Simulation summary

When TiAu5 in No. 189 is calculated with HSE, the bulk elastic modulus is 154 GPa.
We ran r2SCAN shifted to the HSE06 gap on InRuF6 in No. 148 and found that its refractive index perpendicular to the c axis at 589 nm is 1.64 and its refractive index n in the crystallographic c direction at λ = 589 nm is 1.65.
We ran r2SCAN with HSE06 band edges on a native Pr interstitial in Pr2(HPO3)3·H2O in No. 14 (host decomposition products as atomic reservoirs) and found that its energy of formation for net charge -3 with the electron chemical potential at the VBM is 25.76 eV.
When the Cl interstitial in glassy O-Sr-Ti (20 at.% Sr and 20 at.% Ti, balance O) (site-averaged, E_F at the VBM, chemical potential referenced to molecular Cl2) is calculated with HSE (remark: this method failed its lab check; a learned potential made the glass), the formation energy for q = +1 is -1.04 eV, the formation energy for q = 0 is 0.91 eV and the formation energy for q = -1 is 2.09 eV.
When Cd2PbSSeTe in No. 107 is calculated with PET-MAD-S 1.6 (machine-learned potential), the lowest zone-centre optic mode frequency (negative when imaginary) is 28.29 cm⁻¹.
We ran r²SCAN on LaSnO in No. 129 and found that its unscreened intraband plasma energy is 4.43 eV, its minimum unscreened plasma energy over polarizations is 1.21 eV, its position of the lowest plasmon resonance is 13.22 eV, its interband absorption edge is 0.32 eV, its plasmonic quality factor −ε_1/ε_2 at 633 nm is 0.04 and its solar energy absorption of an opaque layer is 49 %.
We ran r²SCAN on NbB3 in C2/c and found that its formation energy per atom is -0.52 eV per atom.
When the random-alloy phase of SrHfxSn1−xO3 (x = 0.625) in No. 140 is calculated with r²SCAN (remark: The cell didn't keep the structure that is given, since the atoms of one kind of site moved 0.32 Å together, so its values are those of a distorted form), the formation energy per atom is -3.22 eV per atom.
We ran HSE06 + spin-orbit coupling on holes in KIO4 in I41/a (remark: The holes are so heavy that they may hop rather than move in bands, which the calculation assumes) and found that its thermoelectric power at 300 K and a carrier density of 1e+18 cm⁻³ is 850 μV K⁻¹, its thermoelectric power at 300 K and a carrier density of 1e+19 cm⁻³ is 652 μV K⁻¹, its thermoelectric power at 300 K and a carrier density of 1e+20 cm⁻³ is 453 μV K⁻¹ and its thermoelectric power at 300 K and a carrier density of 1e+21 cm⁻³ is 254 μV K⁻¹.
When BaPtCuAl in No. 160 is calculated with r²SCAN, the worst-axis ρ_0λ is 33.7 ×10⁻¹⁶ Ω m².
When Cu3TaTeSe3 in No. 160 is calculated with r²SCAN, the K/μ is 1.53, the longitudinal sound velocity is 3.29 km/s, the v_t is 1.95 km/s, the Debye sound velocity v_D is 2.16 km/s, the Debye temperature T_D is 224 K and the κ_min is 0.49 W m⁻¹ K⁻¹.
We ran r²SCAN on Mg2AuGe in Pmmn and found that its 5d-projected electron count per Au site in the occupied bands is 9.8, its gold 5d band centre (filled states only, Fermi level at zero) is -5.21 eV, its 4s-projected electron count per Ge site in the occupied bands is 1.8, its germanium 4s band centre (filled states only, Fermi level at zero) is -8.64 eV, its 4p-projected electron count per Ge site in the occupied bands is 3.9 and its germanium 4p band centre (filled states only, Fermi level at zero) is -3.22 eV.
When Ba2HI2F in No. 115 is calculated with r2SCAN+rVV10, the frequency of the highest phonon mode is 848 cm⁻¹, the highest zone-centre LO frequency is 848 cm⁻¹, the mean vibrational frequency is 218 cm⁻¹, the T_D derived from the average phonon frequency is 418 K, the widest gap in the phonon density of states is 484 cm⁻¹ and the zero-point energy (ZPE) is 40.6 meV per atom.
We ran LDA+U+SOC on BaLaPd2Sb2 in P-3m1 and found that its calculated E_gap is 0.00 eV.
We ran r2SCAN+U on CaCr2O4 in Cmcm and found that its average Bader volume of Ca is 10.5 Å^3, its average Bader volume of Cr is 7.8 Å^3 and its average Bader volume of O is 11.5 Å^3.
When Ba3Nb4O12 in No. 229 is calculated with r2SCAN+rVV10, the shear modulus is 116 GPa and the E-modulus is 291 GPa.
We ran r²SCAN on Ca2RhO3 in Immm and found that its visible light transmittance of a 10 nm film is 86 %, its hyperbolic bandwidth is 1.58 eV and its interband ε_2 averaged over 800–2500 nm is 3.5.
We ran r²SCAN on the (01-1) surface of LiMgInMo3O12 in P-1 (ending in 3 O over 2 O and LiMgInO, from the bulk band edges) and found that its surface electron affinity (EA) is 3.81 eV.
We ran r²SCAN on Li2B12H12 in No. 14 and found that its hole effective mass at 2° from the a axis is 4.6 m_0, its hole effective mass along b is 12 m_0 and its hole eff. mass (2° from ab-plane normal) is 15 m_0.
When the (20-1) surface of Ag2PbO2 in C2/c (ending in half a plane of PbO2 over 2 Ag, from the bulk band edges) is calculated with r²SCAN, the surface electron affinity (EA) is 3.90 eV.
We ran HSE06 + spin-orbit coupling on positive charge carriers (holes) in C10H16Li4N2O10 in No. 2 (remark: The holes are so heavy that they may hop rather than move in bands, which the calculation assumes) and found that its thermoelectric power at 600 K and a carrier density of 1e+18 cm⁻³ is 783 μV K⁻¹, its thermoelectric power at 600 K and a carrier density of 1e+19 cm⁻³ is 584 μV K⁻¹, its thermoelectric power at 600 K and a carrier density of 1e+20 cm⁻³ is 386 μV K⁻¹ and its thermoelectric power at 600 K and a carrier density of 1e+21 cm⁻³ is 185 μV K⁻¹.
We ran PET-OMat-S (machine-learned potential) on La2Co2NiPt in No. 53 (periodic 2/2 multilayer) and found that its volume per atom is 20.3 Å³/atom.
We ran r²SCAN on the Zr2Ta3Ir (10-10) surface in No. 194 (terminated by half a layer of Ir over 2 Ta) and found that its surface energy σ is 2.67 J m-2.
We ran DD-RSH-CAM on O vacancy in YBiO3 in Pnma (site 8d at 0.18 0.57 0.66) (remark: further charges may be stable) and found that its (+2/0) defect level above the top of the valence band is 2.53 eV and its (+2/0) defect level below the bottom of the conduction band is 2.00 eV.